According to r2SCAN+D4, tetragonal LaSBr (No. 129) has an enthalpy of formation of -2.42 eV atom⁻¹. According to LDA+SOC, cubic antiperovskite AlLa$_3$N (remark: doubtful: it includes the strain energy of another functional's geometry) has an enthalpy of formation of -0.87 eV atom⁻¹.